| formula | symmetry | method | result |
|---|---|---|---|
| Ba4HfTi3O12 | I4mm, tetragonal | DFT (r2SCAN) | conventional cell volume 532.0 Å³; number of formula units Z 2 |
| Mo | Fd-3m, cubic | DFT-LDA | conventional cell volume (24 atoms) 375.1 Å³ |
| Sr2CaCu | P4mm | DFT (PBEsol) | conventional cell volume (Z = 1) 139.2 Å³ |
| W3Mo2O15 | P21/m, monoclinic | r²SCAN+U+rVV10 | conventional cell volume 490.0 Å³; number of formula units Z 2 |